1. Ag$_{2}$V$_{3}$SeS$_{6}$ (Amm2): r2SCAN average Bader charge of Ag 0.41 e, average Bader charge of V 1.46 e, average Bader charge of Se -0.17 e, average Bader charge of S -0.84 e